rhombohedral Zr$_{2}$PTe$_{2}$ in R-3m by r2SCAN => calculated band-gap energy 0.00 eV
cubic yttrium hexaboride (YB$_{6}$) in Pm-3m by LDA => density of states within about 0.2 eV of the Fermi energy 0.116 states/eV per atom